Q: What does PBEsol give for Y2ZnHg (Fm-3m, #225)?
A: The S-wave velocity of the polycrystalline material is 1.995 km/s and the θ_D from the mean sound velocity is 232.2 K.

Task: estimate the r2SCAN result for Eu2HBr4 (R-3m, #166).
Answer: density 5.17 g/cc, energy relative to the most stable decomposition products 29 meV atom⁻¹ and cohesion energy 3.68 eV/atom

Q: What does r2SCAN give for BaSrTa2O6 (P4/mmm, #123)?
A: The density is 8.47 g/cc, the energy relative to the most stable decomposition products is 55 meV atom⁻¹, the cohesion energy is 6.81 eV/atom and the total density of states (TDOS) at E_F is 0.23 per eV per atom.

Q: What does PBEsol give for NaAuTe (P6_3/mmc, #194)?
A: The elastic stiffness constant C44 is 6.39 GPa, the polycrystalline Poisson's ratio ν (Hill average) is 0.333, the v_L (polycrystal) is 2.713 km/s, the S-wave velocity of the polycrystalline material is 1.357 km/s and the θ_D from the mean sound velocity is 152.9 K.

Q: What does PBE+U give for Cr2VWO8 (C2/m, #12)?
A: The atomic volume is 10.6 Å3/atom.

Q: What does r2SCAN give for Na2PtSe2 (Cmc2_1, #36)?
A: The optical dielectric constant is 6.68.

Q: What does r2SCAN give for scandium aluminate (R3m, #160) (temperature: 300)?
A: The largest principal value of the r2SCAN BTE lattice thermal conductivity tensor at 300 K is 22.68 W m⁻¹ K⁻¹, the lattice thermal conductivity along the least conductive direction at 300 K (BTE, r2SCAN) is 18.32 W m⁻¹ K⁻¹, the ratio of largest to smallest principal lattice thermal conductivity at 300 K from the phonon Boltzmann equation at the r²SCAN level is 1.24, the κ_L (avg., isotopically pure, 300 K, r2SCAN-BTE) is 21.24 W m⁻¹ K⁻¹, the r2SCAN Boltzmann-equation mean phonon linewidth relative to frequency at 300 K is 1.5 % and the ratio of coherence conductivity κ_c to total lattice thermal conductivity κ_L at 300 K (BTE with the r2SCAN functional) is 1 %.

Q: What does r2SCAN give for LuSnSbO6 (P312, #149)?
A: The density is 7.42 g/cc, the energy relative to the most stable decomposition products is 31 meV atom⁻¹ and the cohesion energy is 5.35 eV/atom.